ScMgPt4Ga2 (P4/mmm) | DFT (r2SCAN) | permittivity at 633 nm (ε1) -5.3 | permittivity at 633 nm (ε2) 16
yttrium platinum boride (Y2Pt6B) (P-3m1) | DFT (r2SCAN) | permittivity at 633 nm (ε1) 8.3 | permittivity at 633 nm (ε2) 20
calcium magnesium zinc germanide (Ca2Mg3Zn3Ge3) (P-62m) | DFT (r2SCAN) | permittivity at 633 nm (ε1) 16 | permittivity at 633 nm (ε2) 13
La6CoRh2Ir intermetallic (R3) | DFT (r2SCAN) | permittivity at 633 nm (ε1) 1.4 | permittivity at 633 nm (ε2) 19
CaMgP (I4/mmm) | DFT (r2SCAN) | permittivity at 633 nm (ε1) 14 | permittivity at 633 nm (ε2) 9.6
Ba2CuGe2Si (Fmmm) | DFT (r2SCAN) | permittivity at 633 nm (ε1) 7.5 | permittivity at 633 nm (ε2) 14
Ti3Rh4In (Pmma) | DFT (r2SCAN) | permittivity at 633 nm (ε1) 9.8 | permittivity at 633 nm (ε2) 17
TiZr3As2P2 (P3m1) | DFT (r2SCAN) | permittivity at 633 nm (ε1) 3.2 | permittivity at 633 nm (ε2) 20